Simulation summary

crystal; space group; method; remark; magnetic moment [μB/formula unit]
triclinic K2H4FeS2O10; P-1; DFT (r2SCAN); other calculations of this phase find no net moment; 4.00
monoclinic La2FeGaO6; P2_1/c; r2SCAN+U; -; 0.00